Calculated properties

r2SCAN+rVV10 gives F<sub>2</sub>IK<sub>2</sub> in I4/mmm, #139 a unit cell volume (20 atoms) of 468.0 Å³.